First-principles data

- cubic La$_{6}$Mg$_{23}$C (Fm$\bar{3}$m): r2SCAN mean Bader charge (La) 1.12 e, mean Bader charge (C) -2.06 e
- hexagonal Rb$_{3}$LaTe$_{2}$O$_{9}$ (P6$_{3}$/mmc): r2SCAN mean Bader charge (Rb) 0.87 e, mean Bader charge (La) 2.24 e, mean Bader charge (Te) 3.35 e, mean Bader charge (O) -1.28 e
- C4H4N6O4 (P21/c): r2SCAN+rVV10 mean Bader charge (C) 1.13 e, mean Bader charge (H) 0.51 e, mean Bader charge (O) -0.51 e, mean Bader charge (N) -0.75 e
- monoclinic Li$_{3}$CeU$_{2}$S$_{6}$ (C2/m): r2SCAN mean Bader charge (Li) 0.91 e, mean Bader charge (Ce) 1.79 e, mean Bader charge (U) 1.92 e, mean Bader charge (S) -1.39 e
- Sr2Ag7 (Cmcm): r2SCAN mean Bader charge (Sr) 1.36 e, mean Bader charge (Ag) -0.39 e
- NaCu2HgCl6 (C2/c): r2SCAN+U+rVV10 mean Bader charge (Na) 0.88 e, mean Bader charge (Cu) 0.84 e, mean Bader charge (Hg) 0.94 e, mean Bader charge (Cl) -0.58 e
- Na2LiNp3Se6 (C2/m): r2SCAN+rVV10 mean Bader charge (Na) 0.86 e, mean Bader charge (Li) 0.92 e, mean Bader charge (Np) 1.78 e, mean Bader charge (Se) -1.33 e
- RbIBr3 (Pmmn): r2SCAN+rVV10 mean Bader charge (Rb) 0.87 e, mean Bader charge (I) 0.47 e, mean Bader charge (Br) -0.45 e
- B2 ZrPd (Pm-3m): r2SCAN mean Bader charge (Zr) 1.54 e, mean Bader charge (Pd) -1.54 e
- monoclinic OsF$_{5}$ (P2$_{1}$/c): r2SCAN+rVV10 mean Bader charge (Os) 2.73 e, mean Bader charge (F) -0.55 e
- Pd2AuSn4 (C2/m): r2SCAN mean Bader charge (Pd) -0.66 e, mean Bader charge (Au) -0.80 e, mean Bader charge (Sn) 0.53 e
- C15H14O7 (P21): r2SCAN+rVV10 mean Bader charge (C) 0.49 e, mean Bader charge (H) 0.07 e, mean Bader charge (O) -1.18 e